| Crystal | Space group | Method | Convex hull distance ΔE_hull [meV atom⁻¹] | Density [g cm⁻³] |
|---|---|---|---|---|
| tetragonal SrMg₃₀FeO₃₂ | P4/mmm | r2SCAN+U | 49 | 3.74 |